Calculated properties

* CaNi$_4$Si$_2$Sr (P$\bar{6}$m2): r²SCAN T$_{vis}$ of a 10 nm film 38 %, width of the hyperbolic frequency range 0.75 eV, average interband ε₂ between 800 and 2500 nm 8.5